DFT results

| compound | space group | functional | calculated E_gap with SO coupling [eV] |
|---|---|---|---|
| trigonal ZnCm₆Si₂S₁₄ | No. 143 | r²SCAN | 2.25 |